compound	symmetry	theory	remark	result
Ta3Al5	P4/mmm	DFT (PBE)	-	volume of the conventional unit cell 131.6 Å³; number of formula units Z 1
2H-CuAlO2	P63/mmc	PW91	-	volume of the unit cell (Z = 2) 82.08 Å³
Mg₆TeSe₅	C2/m	HSE06 hybrid DFT	-	unit cell volume 512.6 Å³; number of formula units Z 2
AgFe₂VO₆	Fdd2	DFT (PBE)	-	conventional cell volume 1325 Å³; number of atoms in the cell 80
Y₂CuGe₄	Amm2	r2SCAN meta-GGA	-	unit cell volume 274.5 Å³; number of atoms in the cell 14
Dy₃FeO₆	Cmc2₁	r2SCAN+U	-	unit cell volume 530.0 Å³; number of formula units Z 4
In₃PAs₂	P3̄m1	rMS-RPBEl	-	conventional cell volume 134.4 Å³; number of atoms in the cell 6
cubic SrTiO3	Pm-3m	SOGGA	-	volume of the conventional unit cell (Z = 1) 58.83 Å³
In₄Ge₂TeS	I4̄	DFT-LDA	-	unit cell volume 460.1 Å³; number of formula units Z 2
GeAsTe₃	P2₁/m	r2SCAN+rVV10	-	unit cell volume (10 atoms) 286.5 Å³
Er₃PdSn₃	C2/m	r2SCAN meta-GGA	-	volume of the unit cell (Z = 4) 686.3 Å³
AgCuO₂	C2/m	r2SCAN+rVV10	-	volume of the conventional unit cell 92.80 Å³; number of formula units Z 2
rhombohedral BiFeO₃	-	DFT (PBE)	-	cell volume V (hexagonal axes, Z = 6) 382.8 Å³; volume per atom 12.76 Å³
3C-GaP	-	HSE06+D3	-	unit cell volume 157.9 Å³; number of formula units Z 4; volume per atom 19.74 Å³
KAg₃ZrSe₃S	R3m	MS-PBEl	-	cell volume (hexagonal axes) 803.7 Å³; number of formula units Z 3
PdCo₃	P6̄m2	MACE-MPA-0 (machine-learned potential)	-	unit cell volume 48.79 Å³; number of atoms in the cell 4
Y6TaNbO14	C2/m	MACE-MPA-0 (machine-learned potential)	-	cell volume (44 atoms) 597.4 Å³
3R-CuInO₂	-	MACE-MPA-0 (machine-learned potential)	-	cell volume (hexagonal axes) 172.8 Å³; number of formula units Z 3; volume per atom 14.40 Å³
KSrRhF6	P312	DFT (PBEsol)	-	cell volume (9 atoms) 147.2 Å³
Hf₃MnPd₂	P4mm	DFT (PBEsol)	-	unit cell volume 104.6 Å³; number of atoms in the cell 6
CsCo₂P₂	I4/mmm	r2SCAN meta-GGA	-	unit cell volume 196.8 Å³; number of atoms in the cell 10; volume per atom 19.68 Å³
La₃FeSb	P4mm	optB88-vdW	-	unit cell volume 144.2 Å³; number of atoms in the cell 5; volume per atom 28.84 Å³
Ca₃Ga₂O₆	I4/mmm	r2SCAN+D3(BJ)-ATM	-	unit cell volume (22 atoms) 266.8 Å³
Mn₄GaC	I422	r2SCAN meta-GGA	not the ground state; doubtful	volume of the conventional unit cell 121.1 Å³; number of formula units Z 2